Simulation summary

G0W0@PBEsol gives Nb₃Fe₂₀B₆ (#225) a lifetime of electrons at 2 eV by G0W0 from PBEsol of 3.8 fs, an inelastic mean free path of electrons at 2 eV by G0W0 from PBEsol of 0.5 nm, an inelastic mean free path of electrons at 5 eV by G0W0 from PBEsol of 0.5 nm, a lifetime of holes at 2 eV by G0W0 from PBEsol of 3.2 fs, an inelastic mean free path of holes at 2 eV by G0W0 from PBEsol of 0.3 nm and a ratio of majority to minority electrons' paths at 2 eV by G0W0 from PBEsol of 5.6. G0W0@PBEsol predicts that FeCo₄Al₃ (#123) has a lifetime of electrons at 2 eV by G0W0 from PBEsol of 4.0 fs, an inelastic mean free path of electrons at 2 eV by G0W0 from PBEsol of 2.6 nm, an inelastic mean free path of electrons at 5 eV by G0W0 from PBEsol of 1.5 nm, a lifetime of holes at 2 eV by G0W0 from PBEsol of 3.9 fs, an inelastic mean free path of holes at 2 eV by G0W0 from PBEsol of 0.5 nm and a ratio of majority to minority electrons' paths at 2 eV by G0W0 from PBEsol of 2.93.